DFT results

Compound  Space group  Theory  Result
Y2MoO6  #68  GGA-PBEsol  volume of the conventional unit cell 451.2 Å³; number of formula units Z 4
Au2AlInS4  P2221  PET-MAD-S 1.6 (machine-learned potential)  volume of the conventional unit cell 362.8 Å³; number of formula units Z 2
ScInO2  #194  MACE-MPA-0 (machine-learned potential)  volume of the conventional unit cell (8 atoms) 118.2 Å³; volume per atom 14.78 Å³
In4N3P  #6  r²SCAN+SOC  volume of the conventional unit cell 142.2 Å³; number of formula units Z 1
Bi2WO6  #41  GGA-PBEsol  volume of the conventional unit cell (Z = 4) 495.4 Å³
Ga5SbAs4  #119  HSE  volume of the conventional unit cell 481.7 Å³; number of atoms in the cell 20
In2GaAlAs4  P3m1  GFN1-xTB (tight binding)  volume of the conventional unit cell 197.6 Å³; number of formula units Z 1
ZrNb2Si2C5  #156  r²SCAN+D3(BJ)-ATM  volume of the conventional unit cell 129.6 Å³; number of atoms in the cell 10
Al2TeSe  #156  r²SCAN+rVV10  volume of the conventional unit cell 224.5 Å³; number of formula units Z 2
AgZn5  #216  r²SCAN  volume of the conventional unit cell (Z = 4) 354.3 Å³
Ba2PdWO6  #225  GGA-PBEsol  volume of the conventional unit cell 549.9 Å³; number of formula units Z 4
NaLuTe2  #164  PET-OMat-S (machine-learned potential)  volume of the conventional unit cell 125.8 Å³; number of formula units Z 1
TaTl8S  P-3m1  r²SCAN+rVV10  volume of the conventional unit cell 534.6 Å³; number of atoms in the cell 20
Rh7In  Fm-3m  r²SCAN+rVV10  volume of the conventional unit cell 454.2 Å³; number of formula units Z 4
ZnCdHg8S10  #21  PET-MAD-S 1.6+D3(BJ) (machine-learned potential)  volume of the conventional unit cell (40 atoms) 995.9 Å³; volume per atom 24.90 Å³
cubic double perovskite Ba2YNbO6  -  GGA-PBE  volume of the conventional unit cell 618.5 Å³; number of formula units Z 4
3R-NbS2  R3m  vdW-DF-cx  volume of the conventional unit cell (hexagonal axes) 170.4 Å³; number of atoms in the cell 9
Cu2O3  Fdd2  SCAN  volume of the conventional unit cell (Z = 8) 389.6 Å³
PdNiIn3  P3m1  GGA-PBEsol  volume of the conventional unit cell 92.59 Å³; number of formula units Z 1; volume per atom 18.52 Å³
ScBN2  Pmma  vdW-DF  volume of the conventional unit cell (8 atoms) 84.90 Å³
Ni3Sn  P63/mmc  LDA  volume of the conventional unit cell 96.57 Å³; number of atoms in the cell 8
Cs2KPdCl5F  #8  r²SCAN+SOC  volume of the conventional unit cell 579.6 Å³; number of formula units Z 2; volume per atom 28.98 Å³
NiO  #166  GGA-PBE  volume of the conventional unit cell (hexagonal axes) 55.20 Å³; number of atoms in the cell 6
CaSnTeSe  P4/nmm  r²SCAN+rVV10  volume of the conventional unit cell 234.2 Å³; number of atoms in the cell 8; volume per atom 29.27 Å³
BaAg5  #191  r²SCAN  volume of the conventional unit cell 136.4 Å³; number of atoms in the cell 6
In2SiF6  C2/m  r²SCAN+rVV10  volume of the conventional unit cell 269.6 Å³; number of atoms in the cell 18
Mn2PAs  #31  GGA-PBEsol  volume of the conventional unit cell (8 atoms) 100.0 Å³
SmAgUO5  #2  r²SCAN  volume of the conventional unit cell (Z = 2) 240.6 Å³
PdAgGa2  #123  HSE03  volume of the conventional unit cell (4 atoms) 63.64 Å³; volume per atom 15.91 Å³
Mg3ZnGe2O8  #164  rigid-ion Morse (force field)  volume of the conventional unit cell 158.2 Å³; number of formula units Z 1
Cs2SeF2Cl4  I4/mmm  r²SCAN+SOC  volume of the conventional unit cell 523.0 Å³; number of atoms in the cell 18
HfTa2Fe3  #123  r²SCAN  volume of the conventional unit cell 88.48 Å³; number of formula units Z 1